Simulation summary

crystal, space group, case, theory, remark, result
AmCsCl₆, "R3̄m, rhombohedral", -, r2SCAN+rVV10, -, magnetization M 0.00 Bohr magnetons per atom
Zn₃AgY₄, "R3̄m, rhombohedral", -, r²SCAN, -, formation energy from the elements -0.37 eV/atom
wurtzite gallium nitride, -, Nᵢ-C_Ga associate, r²SCAN, -, triple donor level (3+/2+) above E_v 0.04 eV; double donor level (2+/1+) above E_v 0.44 eV; donor level (1+/0) above E_v 0.82 eV
LaGeSi, I-4m2, -, r²SCAN, -, real part of the relative permittivity at 633 nm -8.8; imaginary relative permittivity (2nk) at 633 nm 16
KFr₂SbH₂F₄, "I4/mmm, tetragonal", -, r2SCAN+D4, -, m_h* (harmonic average over directions) 1.029 m_0
Hf₂N₂S, "Immm, orthorhombic", CB electrons, r2SCAN with spin–orbit coupling, -, (S²σ/τ)_max at T = 300 K 17 ×10¹⁰ W/(m K² s); (S²σ/τ)_max at T = 600 K 49 ×10¹⁰ W/(m K² s); (S²σ/τ)_max at T = 900 K 80 ×10¹⁰ W/(m K² s)
Y2GaS, Cmcm, -, r²SCAN, -, shear modulus of elasticity 54.4 GPa; modulus of elasticity in tension 134 GPa; Poisson ratio 0.23; density ρ 5.16 g cm⁻³; bulk modulus −V(∂P/∂V) 83.7 GPa; A^U 0.61
Bi2SnS4, R-3m, -, r2SCAN shifted to the HSE06 gap with spin–orbit coupling, -, refractive index extrapolated to infinite wavelength 4.32; high-frequency dielectric constant 18.7; refractive index at 589 nm 4.56; double refraction at long wavelengths 0.340; birefringence Δn at 589 nm 0.096; energy at which direct absorption first reaches 1 per micrometre 0.75 eV
CsAuNH₃, "C2/c, monoclinic", hole transport, HSE06 with spin–orbit coupling, -, (S²σ/τ)_max at T = 300 K 7.1 ×10¹⁰ W/(m K² s); (S²σ/τ)_max at T = 600 K 13 ×10¹⁰ W/(m K² s); (S²σ/τ)_max at T = 900 K 18 ×10¹⁰ W/(m K² s)
chlorspodiosite (Ca₂PO₄Cl), -, -, r²SCAN, -, electron Fröhlich coupling constant 2.96; electron polaron binding energy 160 meV; electron polaron effective mass 1.0 m_0; Fröhlich coupling constant α for holes 6.45; average LO phonon energy 52 meV
melt-quenched amorphous Hf₀.₆₄La₀.₃₆O₁.₁₄₉N₀.₄₄₇, -, -, r2SCAN+rVV10, a learned potential made the glass, mean Born effective charge of hafnium 4.62 e; mean Born effective charge of lanthanum 4.25 e; mean Born effective charge of nitrogen -3.21 e; mean Born effective charge of oxygen -2.66 e
Sc2ZrCu3, Cmmm, -, r²SCAN, -, first-neighbor distance r(Sc–Cu) 2.80 Å; first-neighbor distance r(Zr–Cu) 2.81 Å
Sc₃Fe₄MnY₈O₂₄, "Cc, monoclinic", -, HSE, -, HSE06 mean altermagnetic band splitting 0.127 eV
CrWV₆, "P4/mmm, tetragonal", -, GGA-PBEsol, -, mean atomic volume 13.1 Å³ per atom
Cu₂SrGeS₄, "P3₂21, trigonal", -, r²SCAN, -, highest polar LO phonon frequency 413 cm-1
Hf₃Rb₄S₁₄, "C2/c, monoclinic", -, r2SCAN+rVV10, -, density of states effective mass for electrons 5.6 m_0; conduction band effective density of states N_c at 300 K 3.3e+20 cm^-3; energy difference between the first and second conduction bands 0.11 eV; valence-band hole effective mass 1.3 m_0; density of states effective mass of holes 2.3 m_0; 300 K effective density of valence-band states N_V 8.8e+19 cm^-3
La2ZrSe5, Pnma, -, r2SCAN+rVV10, -, magnetization M 0.00 Bohr magnetons per atom
C₁₀H₁₂O₈, "P1̄, triclinic", 3 GPa, rVV10, without LO-TO splitting, ω_max(Γ) 3155 cm-1
MoSnScO₆, "P4₂nm, tetragonal", -, r2SCAN+U, -, mean atomic volume 11.8 Å³ per atom
gallium phosphite, "P6₃/m, hexagonal", -, r2SCAN with spin–orbit coupling, -, SOC-induced valence-band spin splitting 0.00 meV; spin-splitting parameter α of the valence band 0.00 eV Å; CB spin splitting 0.00 meV; coefficient α of the linear-in-k spin splitting in the conduction band 0.00 eV Å
EuGe2VO7, C2, -, r2SCAN+U, -, first-neighbor distance r(Ge–O) 1.73 Å; first-neighbor distance r(V–O) 1.91 Å; first-neighbor distance r(Eu–O) 2.31 Å
Cu₃Ag₂Cl₈, "P1̄, triclinic", -, r²SCAN, -, magnetization M 0.00 Bohr magnetons per atom
nickel tellurite, "Pnma, orthorhombic", -, r2SCAN+U, -, formation energy from the elements -1.18 eV/atom
Bi₂SnY, "P4/mmm, tetragonal", -, r2SCAN+rVV10, -, computed band gap in the presence of spin-orbit coupling 0.00 eV